First-principles data

Within HSE06+D3, W3Se4STe (space group #1) is found to have a volume of the conventional unit cell of 186.8 Å³ and a number of atoms in the cell of 9.
Within PBEsol, Fe3Al5 (space group #123) is found to have a volume of the conventional unit cell of 97.83 Å³ and a number of formula units Z of 1.
Ba3Mg3Sn8 (space group #71) was studied in r²SCAN, where its volume of the conventional unit cell (Z = 2) equals 899.9 Å³.
Mg3Ir2P2 (space group #12) was studied in r²SCAN, where its volume of the conventional unit cell equals 227.6 Å³ and its number of atoms in the cell equals 14.